Calculated properties

When CaMgGe₂Si₂ [R3m, rhombohedral] is calculated with PET-MAD-S 1.6 (machine-learned potential), the unit cell volume (hexagonal axes, Z = 3) is 382.6 Å³ and the volume per atom is 21.26 Å³.
When Ca₂Cu₃Si₂ [C2/m, monoclinic] is calculated with r2SCAN, the unit-cell volume (14 atoms) is 247.2 Å³.
When Ag₅TlSe [P4/nmm, tetragonal] is calculated with rev-vdW-DF2, the conventional cell volume is 288.5 Å³ and the number of atoms in the cell is 14.
We ran PBEsol on TiSnF₆ [C2, monoclinic] and found that its unit-cell volume (48 atoms) is 733.0 Å³.